{"formula": "K2(HCO3)F·H2O", "sg": "P21/m, monoclinic", "xc": "DFT-r2SCAN", "vib. free energy (50 K) [meV per atom]": 141, "vib. free energy (100 K) [meV per atom]": 139, "vib. free energy (200 K) [meV per atom]": 127, "vib. free energy (298 K) [meV per atom]": 109, "vib. free energy (600 K) [meV per atom]": 25, "vib. free energy (1000 K) [meV per atom]": -131}
{"formula": "calcium magnesium nickel fluoride (CaMgNiF6)", "sg": "P-31c, trigonal", "xc": "DFT-HSE06", "ε∞": 2.07, "index of refraction": 1.44, "optical anisotropy Δn": 0.018, "electronic zero-frequency reflectivity R(0)": 0.032, "electronic polarizability [Å³ per formula unit]": 7.10}
{"formula": "Na2Cu(SeO4)2", "sg": "P-1, triclinic", "xc": "DFT-r2SCAN", "effective density of states for holes at room temperature [per cm³]": 5.9e+20, "energy offset ΔE to the next same-spin valence band [eV]": 0.68, "separation of the valence-band edges of the two spin channels [eV]": 0.48}
{"formula": "cubic Y2O3", "sg": "Ia-3, cubic", "case": "oxygen monovacancy", "xc": "PBE0", "remark": "at or just beyond a band edge in HSE06", "(−/2−) thermodynamic transition level above the valence band edge [eV]": 6.26, "(−/2−) thermodynamic transition level below the conduction band edge [eV]": 0.12}
{"formula": "zinc-blende GaAs", "sg": "F-43m, cubic", "case": "complex of gallium on the arsenic site and gallium on the arsenic site", "xc": "DFT-HSE06", "magnetic moment (q = +2) [μ_B]": 0, "magnetic moment (q = -1) [μ_B]": 1, "magnetic moment (q = -2) [μ_B]": 0}
{"formula": "rubidium sodium ruthenium oxide (RbNaRuO4)", "sg": "P21/m, monoclinic", "xc": "DFT-r2SCAN", "E_form [eV per atom]": -1.41}
{"formula": "ScVF6", "sg": "Fm-3m", "xc": "DFT-r2SCAN", "remark": "doubtful: the run may have ended in a false, metastable or unconverged electronic or spin state", "DOS near EF (about ±0.4 eV) [states/eV per atom]": 0.501, "spin polarization around the Fermi energy [%]": 100}
{"formula": "Y2TeO6", "sg": "P212121, orthorhombic", "xc": "derived from HSE06, and from the study of self-trapping (r2SCAN, with the carrier's self-interaction removed), with any spin-orbit correction", "calculated band gap (including any spin-orbit correction) minus the self-trapped electron level depth [eV]": 2.97}